Calculated properties

We ran DFT-HSE06 on NiCr<sub>2</sub>V<sub>3</sub>(PO<sub>4</sub>)<sub>6</sub> (P1) and found that its sizes of the largest moments within atomic spheres (Cr) is 2.55 μB, its sizes of the largest moments within atomic spheres (Ni) is 1.73 μB and its sizes of the largest moments within atomic spheres (V) is 1.49 μB.
We ran r²SCAN+rVV10 on SnSbSe<sub>4</sub> (P2/m) and found that its exfoliation energy is 17.5 meV/Å², its exfoliation energy is 74 meV/atom, its exfoliation energy from a better stacking is 18.9 meV/Å², its layer states at Fermi level is 0.34 per eV per atom and its layer work function is 5.39 eV.
When La<sub>6</sub>In<sub>2</sub>BCl (Fm-3m) is calculated with HSEsol, the calculated band gap is 0.00 eV.
We ran DFT-r2SCAN on Pd<sub>2</sub>RhSe<sub>2</sub> (Ibam) and found that its nearest neighbours (Rh–Se) is 2.45 Å and its nearest neighbours (Pd–Se) is 2.46 Å.
When Cs<sub>2</sub>In<sub>2</sub>(Te<sub>4</sub>O<sub>10</sub>)(TeO<sub>3</sub>)<sub>2</sub> (P-1) (r²SCAN-relaxed geometry) is calculated with CAM-B3LYP, the calculated least direct gap is 7.44 eV.
We ran DFT-r2SCAN on a neutral Al vacancy in ThAl4C4 (P-3m1) (Al-rich) and found that its formation energy is 2.93 eV.
When Ho<sub>3</sub>GaTe<sub>2</sub> (Immm) is calculated with r²SCAN+rVV10, the bulk modulus is 66 GPa.
We ran PET-OMat-S (machine-learned potential) on RhNi<sub>7</sub> (Fm-3m) (under biaxial strain of -0.8% in the (001) plane) and found that its energy relative to the unstrained cell is 1.194 meV/atom and its mean in-plane stress, positive in tension is -2.146 GPa.
We ran DFT-r2SCAN on CuAu6In2 (P42/mnm) and found that its electrons per atom (filled shells, Cu 3d) is 9.8, its band centre from the Fermi level (filled shells, Cu 3d) is -2.71 eV, its electrons per atom (filled shells, Au 5d) is 9.7, its band centre from the Fermi level (filled shells, Au 5d) is -4.86 eV, its electrons per atom (filled shells, In 5s) is 1.3 and its band centre from the Fermi level (filled shells, In 5s) is -6.50 eV.
We ran r²SCAN+rVV10 on Tl3Ce2ScS6 (C2/m) and found that its hole mass (along b) is 32 m_e and its hole mass (at 2° from a) is 35 m_e.
We ran DFT-r2SCAN on BaPtO3 (P63mc) and found that its highest polar longitudinal frequency is 628 cm-1.
When CaTiF6 (Fm-3m) is calculated with DFT-r2SCAN, the mean electronic relative permittivity is 2.049, the long-wavelength refractive index (mean over directions) is 1.432 and the birefringence (extraordinary less ordinary index) is 0.000.